{"formula": "Ge3 Pb3 S2 Se2 Te2", "sg": "Cm", "xc": "DFT (PBEsol)", "lowest ω_opt(Γ) (< 0 if imaginary) [cm⁻¹]": -46.33}
{"formula": "Al2 B1 Ca1 Fe2", "sg": "P4/mmm", "xc": "r2SCAN meta-GGA", "worst-axis resistivity scaling figure of merit ρ0 × λ [×10⁻¹⁶ Ω m²]": 29.2}